Simulation summary

r2SCAN+rVV10 with HSE06 band edges predicts that Na-site Cr (Cr_Na) in orthorhombic Na₂AuSb (space group Cmcm) has an emission width at 300 K (electron capture at charge +1) of 0.20 eV.

r2SCAN with HSE06 band edges predicts that H at an interstitial site (Hᵢ) in t-AlF₃ has an emission width at 300 K (hole capture at charge -1) of 1.24 eV.

DD-RSH-CAM gives P-site O (O_P) in ZB InP an emission width at 300 K (hole capture at charge 0) of 0.22 eV.

r2SCAN with HSE06 band edges predicts that antisite vanadium on the Ga sublattice in monoclinic GaVO₄ (space group C2/m) has an emission width at 300 K (hole capture at charge +1) of 0.54 eV.

r2SCAN with HSE06 band edges predicts that Te vacancy in Ag2Ga2TeS3 (space group C2) has an emission width at 300 K (hole capture at charge -1) of 0.27 eV.

r2SCAN with HSE06 band edges gives antisite N on the O sublattice (N_O) in orthorhombic Zn₂GaO₂N (space group Cmc2₁) an emission width at 300 K (hole capture at charge -1) of 0.35 eV.

r2SCAN with HSE06 band edges predicts that a Sc vacancy (V_Sc) in cubic Sc₃Ga₅O₁₂ (space group Ia3̄d) has an emission width at 300 K (electron capture at charge -2) of 0.75 eV.

r2SCAN with HSE06 band edges gives Sn on Bi's site in Bi2W2O9 (space group Pbcn) an emission width at 300 K (hole capture at charge -1) of 0.62 eV.

r2SCAN+rVV10 with HSE06 band edges predicts that Co on Cu's site in CuAsO4 (space group C2/m) (remark: further charges may be stable) has an emission width at 300 K (electron capture at charge +1) of 0.29 eV.

r2SCAN with HSE06 band edges gives Y-site Zr (Zr_Y) in triclinic BaY₂Si₂O₇F₂ (space group P1̄) (2i site at (0.17, 0.2, 0.62)) an emission width at 300 K (hole capture at charge 0) of 0.75 eV.

r2SCAN+rVV10 with HSE06 band edges gives Bi-site Zr (Zr_Bi) in orthorhombic BiO(IO₃) (space group Pca2₁) an emission width at 300 K (hole capture at charge -1) of 0.54 eV.

r2SCAN with HSE06 band edges predicts that Zr-site Al (Al_Zr) in orthorhombic Pb₅ZrTi₄O₁₅ (space group Cmm2) (remark: further charges may be stable) has an emission width at 300 K (electron capture at charge 0) of 0.57 eV.

r2SCAN+rVV10 with HSE06 band edges predicts that Zn-site Ni (Ni_Zn) in orthorhombic CsTmZnSe₃ (space group Cmcm) has an emission width at 300 K (electron capture at charge 0) of 0.35 eV.

r2SCAN with HSE06 band edges gives an Al vacancy (V_Al) in monoclinic CaAl₂SiO₆ (space group Cc) (on the 4a site, fractional coordinates 0.01, 0.41, 0.52) an emission width at 300 K (electron capture at charge -2) of 0.74 eV.

r2SCAN with HSE06 band edges gives Zn-site Co (Co_Zn) in tetragonal ZnGa₂S₄ (space group P4̄2m) (remark: further charges may be stable) an emission width at 300 K (electron capture at charge +1) of 0.32 eV.

r2SCAN with HSE06 band edges predicts that Zr-site Al (Al_Zr) in tetragonal SrZrO₃ (remark: The perfect crystal gains by a distortion that a defect or a carrier set off in another calculation, so it is probably unstable at 0 K, and these numbers are for the undistorted form) has an emission width at 300 K (electron capture at charge 0) of 0.69 eV.